Simulation summary

r2SCAN+rVV10 predicts that ScRh3(111) grown on SnS2(0001) has a shortest distance across of 2.24 Å and an interface dipole of -1.15 eV.
r2SCAN with the coupling to phonons predicts that CuZr4O2 (Cmcm, No. 63) has a Sommerfeld coefficient γ in r2SCAN of 10.49 mJ/(mol K²).
r²SCAN gives LaCu2Zn (R-3m) a bulk modulus of 76 GPa.
r²SCAN gives Pd2InSe3 (P-3m1) (remark: metallic, and in good metals electrons carry most of the heat) an electronic thermal conductivity by Wiedemann Franz at 300 K of 12 W/(m K), a bulk over shear modulus of 2.46, a longitudinal sound speed of 3.44 km/s, a transverse sound speed of 1.76 km/s, a mean sound speed of 1.98 km/s, a Debye temperature of 213 K and a minimum lattice thermal conductivity of 0.51 W/(m K).
GGA-PBEsol predicts that SnPb6S7 (R-3m, No. 166) has a volume of 25.4 Å³ per atom.
HSE predicts that TlK2PO4 (Imm2, No. 44) ((001) biaxial strain, ε = -1.5%) has a volume of 17.3 Å³ per atom.
r²SCAN predicts that Fe2Ni (Immm) (remark: doubtful: it relaxed to a cell whose proportions differ from the given one's by over 8%) has a net magnetic moment of 2.17 μB per atom.
r2SCAN+rVV10 gives InLa4SbN (Cmcm, No. 63) a plasma frequency of 1.83 eV, a rms Fermi velocity of 2.33 ×10⁵ m/s, a resistivity times mean free path of 37.4 ×10⁻¹⁶ Ω m², a lowest plasma frequency of 1.59 eV, a highest plasma frequency of 1.99 eV and a resistivity times mean free path along best axis of 30.5 ×10⁻¹⁶ Ω m².
GGA-PBEsol gives Fe5CoPd2Ni2 (P4/mmm) (+2% biaxial strain in the (001) plane, other dimensions held) a density of states within about 0.2 eV of the Fermi level of 0.887 states/eV per atom, a spin polarisation near the Fermi level of -63.31 %, a largest spin moment on one atom of 2.953 μB, an energy relative to the unstrained cell of 10.12 meV/atom and a mean in-plane stress, positive in tension of 6.757 GPa.
r²SCAN predicts that Ca2ZnSn (Fm-3m) has a states at the Fermi level of 0.18 per eV per atom.
r2SCAN+rVV10 predicts that 44.9La2O3-55.1HfO2 glass (mol%) (remark: a learned potential made the glass) has a density of 7.29 g/cm³.
r²SCAN predicts that MoNbO2 (Pm, No. 6) has a formation energy of -1.94 eV per atom.
r²SCAN predicts that Ga3Ba3N5 (C2/c, No. 15) has a net magnetic moment of 0.00 μB per atom.
r²SCAN predicts that Pd2Ni2Ti2ZrAs4 (Pm, No. 6) has a field gradient Vzz (Zr) of -5.18 ×10²¹ V/m², a field gradient's asymmetry (Zr) of 0.86, a quadrupole coupling size (Zr) of 22.0 MHz and a highest NQR line (Zr) of 5.97 MHz.
r²SCAN predicts that a PtZn contact on SiGe(100) has an interface energy of 0.31 J/m².
GGA-PBEsol predicts that ZrIr2Ni (P4/mmm) has a density of states within about 0.2 eV of the Fermi level of 0.787 states/eV per atom, a mean Fermi velocity of 3.895 10⁵ m/s, a shear modulus (Hill average) of 133.0 GPa, a Young's modulus (Hill average) of 340.6 GPa, an elastic constant C11 of 398.8 GPa and an elastic constant C12 of 176.5 GPa.